- Ir8In (No. 139), (110) surface, 11.6 Å film: WC (remark: doubtful: it includes the strain energy of another functional's geometry) surface energy 3.24 J/m2